Computed values

Within r2SCAN, La7Rh2Ge2 in Imm2 is found to have an average La Bader charge of 1.09 e, an average Rh Bader charge of -1.91 e and an average Ge Bader charge of -1.88 e.
Within r2SCAN, ordered Li2AuIn0.5Al0.5 in No. 115 is found to have an average Li Bader charge of 0.85 e, an average Au Bader charge of -2.22 e, an average In Bader charge of -0.19 e and an average Al Bader charge of 1.22 e.
Within r2SCAN, MgGa12Al7 in R-3 is found to have an average Mg Bader charge of 1.59 e, an average Ga Bader charge of -0.44 e and an average Al Bader charge of 0.52 e.
the potassium magnesium iridium chloride KMgIrCl6 in No. 163 was studied in r2SCAN+rVV10, where its average K Bader charge equals 0.88 e, its average Mg Bader charge equals 1.73 e, its average Ir Bader charge equals 1.06 e and its average Cl Bader charge equals -0.61 e.
Within r2SCAN, RbH3P2O6 in No. 2 is found to have an average Rb Bader charge of 0.92 e, an average H Bader charge of 0.67 e, an average P Bader charge of 3.04 e and an average O Bader charge of -1.50 e.
AlV2Se4 in Fd-3m was studied in r2SCAN, where its average Al Bader charge equals 2.21 e, its average V Bader charge equals 1.35 e and its average Se Bader charge equals -1.23 e.
Within r2SCAN, the lanthanum aluminum germanide La3AlGe3 in No. 44 is found to have an average La Bader charge of 1.26 e, an average Al Bader charge of 0.75 e and an average Ge Bader charge of -1.52 e.
Within r2SCAN+rVV10, C11H12ClNO4S in No. 2 is found to have an average C Bader charge of 0.25 e, an average H Bader charge of 0.07 e, an average O Bader charge of -1.26 e, an average N Bader charge of -1.41 e, an average S Bader charge of 3.08 e and an average Cl Bader charge of -0.26 e.